Calculations on rhombohedral CaMnIn4S8 (space group R3m, #160) with r2SCAN yield a principal component of the electric field gradient at the calcium site of 0.72 ×10²¹ V/m², a η_Q(Ca) of 0.00, a Ca quadrupolar coupling magnitude of 0.714 MHz, a highest nuclear quadrupole resonance frequency of calcium of 0.153 MHz, a principal component of the electric field gradient at the manganese site of -0.14 ×10²¹ V/m² and a η_Q(Mn) of 0.20.